crystal; symmetry; system; functional; maximum PF/τ at room temperature [×10¹⁰ W/(m K² s)]; maximum PF/τ at 600 K [×10¹⁰ W/(m K² s)]; maximum PF/τ at 900 K [×10¹⁰ W/(m K² s)]
Ge₄SiS₆; Cc; holes; HSE06 with spin–orbit coupling; 6.7; 10; 13
AgMg₂AlSe₄; I4̄2m; conduction electrons; HSE06 with spin–orbit coupling; 1.8; 4.9; 8.7
TlC₄O₂F₂; P1̄; conduction electrons; HSE06 with spin–orbit coupling; 4.8; 11; 14
ordered Cs₀.₅K₀.₅ClO₄; R3̄m; conduction electrons; HSE06 with spin–orbit coupling; 3.1; 8.4; 15